First-principles data

RhCu3Al6 [P3m1]; PET-OMat-S (machine-learned potential); cell volume: 150.9 Å³; number of atoms in the cell: 10
CuLi3O3 [P42/mnm]; r2SCAN; unit cell volume: 273.8 Å³; number of formula units Z: 4; volume per atom: 9.780 Å³
In2PtLi [Fm-3m]; PBE; conventional cell volume (16 atoms): 290.4 Å³; volume per atom: 18.15 Å³
Sn6Fe6Zr [P6/mmm]; r2SCAN; conventional cell volume: 222.4 Å³; number of formula units Z: 1; volume per atom: 17.11 Å³